Q: What does r²SCAN+rVV10 give for K2TiO2F2 (P21/m)?
A: The cell volume (14 atoms) is 205.8 Å³.